First-principles data

- Ca3N4Sr (space group Cm, #8): r²SCAN volume of the conventional unit cell 299.2 Å³, number of formula units Z 2
- Al2In2NP3 (space group C2, #5): GGA-PBEsol cell volume V 314.8 Å³, number of formula units Z 2
- K4HClBr2 (space group P2/m): HSE cell volume V 261.8 Å³, number of atoms in the cell 8, volume per atom 32.72 Å³
- Li2S2Se2SiZn (space group C2, #5): GGA-PBEsol unit cell volume (Z = 2) 329.6 Å³
- AgBiPI (space group R3m): r²SCAN+D4 volume of the unit cell (hexagonal axes, Z = 3) 322.1 Å³
- hafnium(IV) carbide (HfC) (space group P3m1, #156): rev-vdW-DF2 unit-cell volume (6 atoms) 84.92 Å³, volume per atom 14.15 Å³
- BrOU (space group R-3m, #166): r²SCAN+rVV10 cell volume V (hexagonal axes, 18 atoms) 403.4 Å³
- hafnium disilicide (HfSi2) (space group Fddd, #70): LDA unit-cell volume 372.3 Å³, number of atoms in the cell 24
- In2Sc2TiZr (space group P-3m1, #164): HSE unit cell volume 131.0 Å³, number of formula units Z 1
- Au3Cu2Sn (space group Cmmm, #65): r²SCAN unit cell volume (Z = 2) 197.7 Å³, volume per atom 16.48 Å³
- LiNd3S3Se4Si (space group P63, #173): r²SCAN+rVV10 unit-cell volume (Z = 2) 553.2 Å³, volume per atom 23.05 Å³
- Br4CsKMn (space group P21/m, #11): r²SCAN+U+rVV10 volume of the unit cell (Z = 2) 496.4 Å³, volume per atom 35.46 Å³
- Ba5P2Sb2 (space group Cc, #9): MS-PBEl cell volume V 1358 Å³, number of formula units Z 4, volume per atom 37.74 Å³
- Ta2VFeCo2 (space group C2/m): HSE unit cell volume (12 atoms) 154.0 Å³, volume per atom 12.84 Å³
- Mo3Nb (space group Fm-3m, #225): r²SCAN unit-cell volume 257.9 Å³, number of atoms in the cell 16
- InAlSe3 (space group Cc): LDA volume of the unit cell 514.1 Å³, number of atoms in the cell 20
- MgS2Te2Zn3 (space group Amm2, #38): HISS volume of the unit cell 394.8 Å³, number of formula units Z 2
- Cu4Fe2S3Se (space group Cm, #8): PET-OMat-S (machine-learned potential) conventional cell volume (20 atoms) 281.4 Å³
- Al4Co3Mn (space group I4/mmm, #139): r²SCAN cell volume V (Z = 2) 190.7 Å³
- defect chalcopyrite cadmium selenogallate: GGA-PBEsol unit cell volume 353.5 Å³, number of atoms in the cell 14
- Ca2LaPaS6 (space group R3): r²SCAN+rVV10 unit cell volume (hexagonal axes, Z = 3) 801.3 Å³
- LiNb2O4 (space group Pnnm, #58): r²SCAN conventional cell volume 156.7 Å³, number of atoms in the cell 14
- LaNbO4 (space group P-4m2): MACE-MPA-0 (machine-learned potential) unit cell volume 76.52 Å³, number of atoms in the cell 6
- Hg5S3Te2 (space group I-4m2): Stillinger-Weber (force field) volume of the conventional unit cell 564.4 Å³, number of formula units Z 2, volume per atom 28.22 Å³